First-principles data

* 3C-AlN, external pressure of 16 GPa: PBEsol theoretical band gap 3.20 eV [measured: AlN (zinc blende, F-43m) at ambient pressure: band gap 5.34 eV (indirect)]
* VGe₂/Si(111) stack: r2SCAN interface energy 0.918 J/m²
* KAu₅Ga₈ (P3̄m1, No. 164): r2SCAN spin polarisation of the current, negative for the minority spin 0.00 %, difference between the highest and the lowest plasma frequency 5.27 eV
* Cs₂RbLaCl₆ (C2/m, No. 12): r²SCAN + SOC valence spin splitting 0.00 meV, valence spin splitting coefficient α 0.00 eV Å, conduction spin splitting 0.00 meV, conduction spin splitting coefficient α 0.00 eV Å
* LiBaAl₃N₄ (201̄) surface (Cm, No. 8): r²SCAN+rVV10 (remark: may be polar) surface energy 1.27 J/m2
* Mo₄W₃Al (Pmmm, No. 47): WC density of states within about 0.2 eV of the Fermi level 0.787 states/eV per atom
* beta-MoGe2 (I4/mmm), -2.4% biaxial strain in the (100) plane: PBEsol density of states within about 0.2 eV of the Fermi level 0.208 states/eV per atom, mean Fermi velocity 4.014 10⁵ m/s, energy relative to the unstrained cell 22.22 meV/atom, mean in-plane stress, positive in tension -10.22 GPa
* orthorhombic LuFeO3 (Pnma): r²SCAN+U density 8.45 g/cm³, energy above competing phases -11 meV/atom [measured: density 8.46 g/cm³ (single crystal, X-ray density, X-ray diffraction)]
* Cd4SSe2Te (Pmm2): mBEEF hole mass (harmonic mean over directions) 0.295 m_e
* HfSn₂SiO₈ (001) surface (Immm, No. 71), 10.0 Å thick: r2SCAN surface electron affinity 5.04 eV
* HfSiO4 (I41/amd), F on O's site next to a vacancy of Hf: r2SCAN metastable transition level above valence band (0/-1) 0.57 eV, metastable transition level above valence band (-1/-2) 0.94 eV, metastable transition level above valence band (-2/-3) 1.06 eV
* LaI₃ (Cmcm, No. 63): r²SCAN+rVV10 and r²SCAN electron Frohlich coupling 2.84, electron polaron binding 52 meV, electron polaron mass 2.6 m_e, hole Frohlich coupling 2.05, hole polaron binding 38 meV, hole polaron mass 1.1 m_e
* Sr₂MgSbO₆ (Fm3̄m, No. 225): r2SCAN plasma frequency 1.94 eV, rms Fermi velocity 2.20 ×10⁵ m/s, resistivity times mean free path 30.7 ×10⁻¹⁶ Ω m², spin polarisation of current -100 %
* Ti₄AlAg₃ (I4/mmm, No. 139): EAM (force field) transverse speed of sound in a polycrystal 2.038 km/s, elastic Debye temperature 262.8 K
* ZnInAlTe₄ (I4̄, No. 82), T = 300 K: r²SCAN+rVV10 lattice thermal conductivity within one 100 nm grain (a) 2.3 W/(m K), lattice thermal conductivity within one 100 nm grain (b) 2.3 W/(m K), lattice thermal conductivity within one 100 nm grain (c) 2.7 W/(m K)
* CsLiUBr6 (P-31c): r²SCAN+U effective density of valence states at 300 K 9.4e+20 per cm³, distance to the next valence band of its spin 0.00 eV, distance to the valence top of the other spin 0.83 eV
* InMnVH₆ (P312, No. 149): r2SCAN (remark: doubtful: the cell isn't fully relaxed; without LO-TO splitting) highest zone-center phonon 1513 cm-1
* ZnMo₂O₄ (110) surface (Fd3̄m, No. 227), terminated by a half layer of MoO₂, with ZnMoO₂, MoO₂ and ZnMoO₂ beneath, from the bulk band edges: r²SCAN+U surface ionization energy 4.73 eV
* Cs₂CrO₄ (100) surface (Pnma, No. 62), Cs-terminated, with O beneath: r2SCAN filled surface states above valence top 0.19 eV, tensile surface stress averaged over directions 0.1 N/m
* Rb₃EuV₂O₈ (P3̄m1, No. 164): r2SCAN magnetisation 0.28 T
* ZrNb₂Si₂C₅ (P3m1, No. 156): SevenNet-0 (machine-learned potential) lowest optical phonon at the zone centre (negative if imaginary) 45.92 cm⁻¹
* rhombohedral NaTlO₂(101̄4)/cubic BP(110) interface: r²SCAN+rVV10 work of separation 1.35 J/m², shortest distance across 1.54 Å, interface dipole -1.13 eV
* R-3m TlSbTe2(10-14) on F-43m CdTe(110): r²SCAN+rVV10 work of separation 0.400 J/m², shortest distance across 2.91 Å, interface dipole -0.380 eV
* Ru₃Co (P6̄m2, No. 187), neutral ruthenium vacancy defect (next to 12 Ru), supercell of 36 atoms: PBEsol+DMFT largest lasting moment of a d shell in the paramagnet 0.703 μB, largest instantaneous moment of a d shell 1.663 μB
* GeSi₂ (Imma, No. 74), external pressure of 4 GPa: rMS-RPBEl volume 20.3 Å³/atom
* rock-salt CaS: r2SCAN electronic permittivity 4.59, ionic permittivity 6.21, refractive index 2.14, birefringence 0.000, reflectance below the gap 0.132, electronic polarisability 6.01 Å³ per formula unit
* HfNiRhPd (Pmmm): r2SCAN quadrupole coupling size (Ni) 5.64 MHz, highest NQR line (Ni) 2.84 MHz, field gradient Vzz (Rh) -7.72 ×10²¹ V/m², field gradient's asymmetry (Rh) 0.23, field gradient Vzz (Pd) -6.51 ×10²¹ V/m², field gradient's asymmetry (Pd) 0.82
* Cs2YAcS4 (P2/m): r²SCAN+rVV10 nearest neighbours (Y–S) 2.78 Å, nearest neighbours (Ac–S) 2.97 Å, nearest neighbours (Cs–S) 3.45 Å
* Hg₄ZnSe₂Te₃ (Imm2, No. 44), applied [001]–[010] shear of +4.5%: r2SCAN energy relative to the unstrained cell 4.179 meV/atom, shear stress 0.951 GPa
* CuPtGaO₄ (Imma, No. 74): r²SCAN shifted to the HSE06 gap theoretical onset above band gap 0.37 eV, onset of direct absorption at 10 per μm 1.97 eV, direct absorption at 589 nm 18 per μm, efficiency of an ideal solar cell 0.5 μm thick by direct absorption 20.5 %
* HgP2 (Pna21): r2SCAN percent change of axes for 1 percent of volume (a) 0.24, percent change of axes for 1 percent of volume (b) 0.40, percent change of axes for 1 percent of volume (c) 0.36
* Ag2ZnSiS4 (Pc): r²SCAN+rVV10 density 4.42 g/cm³, energy above competing phases -12 meV/atom, cohesive energy 3.75 eV/atom [measured: density 4.366 g/cm³ (monoclinic, calculated from X-ray cell)]